{"compound": "LaRhGa", "space_group": "P-62m", "method": "OFR2", "unit cell volume [Å³]": 182.3, "number of formula units Z": 3}
{"compound": "La2HgS2Br4", "space_group": "C2/m", "method": "r2SCAN meta-GGA", "unit cell volume [Å³]": 544.0, "number of atoms in the cell": 18}